- Al3CuNi4 [P4/mmm]: r2SCAN meta-GGA energy above the hull (EAH) 25 meV atom⁻¹, energy of cohesion 4.67 eV per atom, DOS at EF 0.46 per eV per atom, unrenormalized Sommerfeld coefficient γ0 8.64 mJ/(mol K²), mass per unit volume 6.84 g/cm3
- AgInO8Se2 [C2/m]: DFT (PBEsol) lowest optical phonon frequency at Γ (imaginary shown as negative) 41.62 cm-1, mean linear expansion coefficient α at 300 K 18.90 ppm/°C, heat-capacity-weighted average of the mode Grüneisen parameters at 300 K 0.732, CP(T = 300 K) 233.0 J/(mol K), 298.15 K entropy 298.0 J/(mol K)
- MgNiY4 [C2/c]: r2SCAN meta-GGA energy above the hull (EAH) 86 meV atom⁻¹, energy of cohesion 3.90 eV per atom, DOS at EF 0.98 per eV per atom, unrenormalized Sommerfeld coefficient γ0 13.92 mJ/(mol K²), mass per unit volume 4.38 g/cm3
- BeOs4Ti5 [P4/mmm]: r2SCAN meta-GGA energy above the hull (EAH) 13 meV atom⁻¹, energy of cohesion 6.66 eV per atom, DOS at EF 0.15 per eV per atom, unrenormalized Sommerfeld coefficient γ0 3.5 mJ/(mol K²), mass per unit volume 11.76 g/cm3, energy of formation including the spin-orbit interaction -0.682 eV per atom
- Au8Cu2Pd3 [P2/m]: r2SCAN meta-GGA energy above the hull (EAH) 51 meV atom⁻¹, energy of cohesion 3.70 eV per atom, DOS at EF 0.31 per eV per atom, unrenormalized Sommerfeld coefficient γ0 9.5 mJ/(mol K²), mass per unit volume 15.73 g/cm3, energy of formation including the spin-orbit interaction -0.058 eV per atom
- TiPtGe [P-6m2]: PBEsol+DMFT linear specific heat coefficient γ 4.335 mJ/(mol K²)
- Au5In4Sn [I4/m]: r2SCAN meta-GGA energy above the hull (EAH) 63 meV atom⁻¹, energy of cohesion 3.19 eV per atom, DOS at EF 0.35 per eV per atom, unrenormalized Sommerfeld coefficient γ0 8.2 mJ/(mol K²), mass per unit volume 11.31 g/cm3, energy of formation including the spin-orbit interaction -0.185 eV per atom
- Br6GdSb [C2]: harmonic phonons (r2SCAN+rVV10, with PBEsol's Born charges) ratio of the frequencies just above and just below the lowest phonon gap in r2SCAN (1 for a gapless spectrum) 1.2, r2SCAN ZPE 18.4 meV atom⁻¹, r²SCAN-calculated S_vib at 298 K 388.8 J/(mol K), harmonic heat capacity CV at 298 K (r2SCAN) 194.4 J/(mol K)